Simulation summary

AgVS2 (P6_3/mmc) / DFT (r2SCAN) / total magnetic moment per atom: 0.0 μB/atom
Co4LiZnGe2 (P4/mmm) / PBEsol+DMFT / largest screened d-shell local moment in the paramagnetic phase: 0.146 μ_B / maximum short-time (τ = 0) d-shell moment: 1.355 μ_B / ratio of the quasiparticle effective mass to the band mass: 1.466
Li12SbAs3 (Pm-3m) / PET-OMat-S+D3(BJ) (machine-learned potential) / V/N: 14 Å3/atom
AlNb3N4 (Pm-3m) / DFT-PBEsol / incompressibility: 300 GPa
La2RhPt3Si4 (P-4m2) / PET-OMAD-S (machine-learned potential) (remark: without LO-TO splitting) / highest optical phonon frequency at Γ: 339 1/cm
LaYCu2Ni2 (P-3m1) / PET-OMat-S (machine-learned potential) / V/N: 19 Å3/atom
AgMgF6 (P-1) / DFT (r2SCAN) / formation energy per atom: -2.0 eV per atom
BaCa2Br6 (P-31m) / AFQMC on cohesion (with the RPA's size correction) / AFQMC cohesive energy: 3.959 eV per atom / relative correlation contribution to the cohesive energy: 22 %
Mn2Fe3Cr(PO4)6 (P1) / hybrid DFT (HSE06) / computed electronic band gap: 1.2 eV
In3AlO6 (R-3) / hybrid DFT (HSE06) / computed electronic band gap: 3.3 eV
Nb2WSeS5 (Cm) / r2SCAN+rVV10 / incompressibility: 53 GPa
interface between Pt(001) and polar orthorhombic hafnia-structured ZrO2(210) / r2SCAN+rVV10 with HSE06 band edges / n-SBH: 2.73 eV
CrP2 (C2/m) / HSE06 + spin-orbit coupling / σ/τ (undoped, best-conducting axis, 300 K): 140 ×10¹⁸ per Ω m s / σ/τ (undoped, best-conducting axis, 600 K): 140 ×10¹⁸ per Ω m s / σ/τ (undoped, best-conducting axis, 900 K): 140 ×10¹⁸ per Ω m s / σ2/τ (undoped, 300 K): 52 ×10¹⁸ per Ω m s / σ2/τ (undoped, 600 K): 52 ×10¹⁸ per Ω m s / σ2/τ (undoped, 900 K): 52 ×10¹⁸ per Ω m s
BaIn2As2 (P63/mmc) / r2SCAN+rVV10 / mean Bader atomic volume of barium: 27.4 Å³ / mean Bader atomic volume of indium: 27.3 Å³ / mean Bader atomic volume of arsenic: 33.6 Å³
NbAu2Zn3 (P4/mmm) / DFT (r2SCAN) / computed Eg^SOC: 0.00 eV
BaCe2MnS5 (I4/mcm) / DFT (r2SCAN) / mass density: 4.85 g/cm^3
BaPdS2 (Cmcm) / HSE06 + spin-orbit coupling / thermoelectric power of the undoped crystal at 600 K: -503 μV/K / thermoelectric power of the undoped crystal at 900 K: -366 μV/K
Ba3GeO5 (I4/mcm), holes / HSE06 + spin-orbit coupling / thermopower at 600 K for a doping level of 1e+18 cm⁻³: 797 μV/K / thermopower at 600 K for a doping level of 1e+19 cm⁻³: 598 μV/K / thermopower at 600 K for a doping level of 1e+20 cm⁻³: 400 μV/K / thermopower at 600 K for a doping level of 1e+21 cm⁻³: 202 μV/K
Mg3PtAg (Cmcm) / DFT (r2SCAN) / computed Eg^SOC: 0.00 eV
SrMg2O3 (Immm) / DFT (r2SCAN) / distance to the convex hull: 70 meV/atom / cohesion energy: 5.19 eV per atom / mass density: 4.18 g/cm^3
VBe3 (Pm-3m) / DFT (r2SCAN) / shear modulus: 125 GPa / Young's modulus: 295 GPa
Bi(HSeO3)(SeO3) (Cc), F on O's site, site 4a at 0.22 0.33 0.62, in the growth that favours it most / r2SCAN+rVV10 with HSE06 band edges (remark: further charges may be stable) / E_f(q = +1, EF = E_VBM): -1.25 eV / E_f(q = 0, EF = E_VBM): 1.36 eV / E_f(q = -1, EF = E_VBM): 3.90 eV
Cs2TlScS4 (Fddd) / r2SCAN+rVV10 / distance to the convex hull: 106 meV/atom / cohesion energy: 3.87 eV per atom / mass density: 3.96 g/cm^3 / spin-orbit-corrected formation energy per atom: -1.320 eV per atom
Pt6SnSb (P4/mmm) / DFT (r2SCAN) / V/N: 16 Å3/atom